We ran DFT (r2SCAN) on Ba2Ir2Sn2N [C2/m] (remark: metallic, and in good metals electrons carry most of the heat) and found that its Pugh ratio (K/G) is 2.35, its longitudinal speed of sound is 3.26 km/s, its transverse acoustic velocity is 1.70 km/s, its Debye sound velocity v<sub>D</sub> is 1.90 km/s, its Debye temperature is 191 K and its κ<sub>min</sub> is 0.42 W/m·K.